Compound & Space group & Method & Cell volume [Å³] & Number of atoms in the cell \\
\hline
Hf$_3$Ni & P4/mmm, #123 & DFT (PBEsol) & 73.14 & 4 \\